{"compound": "cubic V-Cr-Mn-Al compound VCrMnAl", "space_group": "F-43m", "method": "DFT-r2SCAN", "elastic stiffness constant C11 [GPa]": 258, "elastic stiffness constant C12 [GPa]": 68.9, "elastic stiffness constant C44 [GPa]": 132}
{"compound": "monoclinic La-Pd-Ga compound La8PdGa2", "space_group": "C2/m", "method": "DFT-r2SCAN", "elastic stiffness constant C46 [GPa]": 1.6}
{"compound": "La2In3Ge2", "space_group": "C2/m", "method": "DFT-r2SCAN", "elastic stiffness constant C11 [GPa]": 119, "elastic stiffness constant C12 [GPa]": 39.4, "elastic stiffness constant C13 [GPa]": 32.7, "elastic stiffness constant C22 [GPa]": 103, "elastic stiffness constant C23 [GPa]": 46.1, "elastic stiffness constant C33 [GPa]": 95.4}
{"compound": "Ca6RhPt", "space_group": "Amm2", "method": "r2SCAN+rVV10", "elastic stiffness constant C44 [GPa]": 20.4, "elastic stiffness constant C55 [GPa]": 14.7, "elastic stiffness constant C66 [GPa]": 25.5}
{"compound": "Rb2TlCl3", "space_group": "Immm", "method": "r2SCAN+rVV10", "elastic stiffness constant C44 [GPa]": 3.4, "elastic stiffness constant C55 [GPa]": 21.9, "elastic stiffness constant C66 [GPa]": 3.5}
{"compound": "Sc3Hf", "space_group": "Pmm2", "method": "DFT-r2SCAN", "elastic stiffness constant C11 [GPa]": 128, "elastic stiffness constant C12 [GPa]": 34.4, "elastic stiffness constant C13 [GPa]": 45.9, "elastic stiffness constant C22 [GPa]": 121, "elastic stiffness constant C23 [GPa]": 36.6, "elastic stiffness constant C33 [GPa]": 123}
{"compound": "monoclinic La-Ni-Cu compound La2NiCu", "space_group": "P2_1/m", "method": "DFT-r2SCAN", "elastic stiffness constant C46 [GPa]": 0.3}
{"compound": "triclinic Mg-Ga-Bi compound Mg4GaBi2", "space_group": "P1", "method": "DFT-r2SCAN", "elastic stiffness constant C45 [GPa]": 2.5, "elastic stiffness constant C46 [GPa]": -2.5, "elastic stiffness constant C56 [GPa]": 3.5}